| Crystal | Space group | Theory | Remark | Calculated least direct gap [eV] |
|---|---|---|---|---|
| PrNdZn2Sb2O2 | P4mm | HSE06 | 4f levels left out | 0.78 |